Formula & Symmetry & Functional & Result \\
\hline
Sc5Zn4In & P4/mmm & r²SCAN & E_hull 0.0 meV atom⁻¹; cohesive energy of the solid 3.28 eV/atom; DOS at E_F 0.63 per eV per atom; γ_bare 14.9 mJ/(mol K²); calculated density 5.19 g/cm^3 \\
La2PdPtAl2 & Pmc2_1, No. 26 & r²SCAN & E_hull 0.0 meV atom⁻¹; cohesive energy of the solid 5.12 eV/atom; DOS at E_F 0.38 per eV per atom; γ_bare 5.46 mJ/(mol K²); calculated density 8.01 g/cm^3; ΔH_f (incl. SOC) -0.976 eV/atom \\
Er2Ni2Ga & Immm, No. 71 & r²SCAN & E_hull 0.0 meV atom⁻¹; DOS at E_F 0.53 per eV per atom; γ_bare 6.30 mJ/(mol K²); calculated density 9.81 g/cm^3 \\
CeCu2Al5 & Immm & r²SCAN & E_hull 0.0 meV atom⁻¹; cohesive energy of the solid 4.11 eV/atom; DOS at E_F 0.32 per eV per atom; γ_bare 6.00 mJ/(mol K²); calculated density 4.84 g/cm^3 \\
Zr4ZnGaN2 & P-6m2 & r²SCAN & E_hull 96 meV atom⁻¹; cohesive energy of the solid 5.75 eV/atom; DOS at E_F 0.35 per eV per atom; γ_bare 6.48 mJ/(mol K²); calculated density 6.77 g/cm^3 \\
Ti3NiIr2GaAl2 & Amm2 & r²SCAN & E_hull 12 meV atom⁻¹; cohesive energy of the solid 5.62 eV/atom; DOS at E_F 0.17 per eV per atom; γ_bare 3.60 mJ/(mol K²); calculated density 8.95 g/cm^3; ΔH_f (incl. SOC) -0.838 eV/atom \\
ScCu9In2 & R-3m, No. 166 & r²SCAN & E_hull 56 meV atom⁻¹; cohesive energy of the solid 3.76 eV/atom; DOS at E_F 0.46 per eV per atom; γ_bare 13.1 mJ/(mol K²); calculated density 8.32 g/cm^3 \\
NbMn2Al5 & I4/mmm & r²SCAN & E_hull 35 meV atom⁻¹; cohesive energy of the solid 4.22 eV/atom; DOS at E_F 0.41 per eV per atom; γ_bare 7.68 mJ/(mol K²); calculated density 4.83 g/cm^3 \\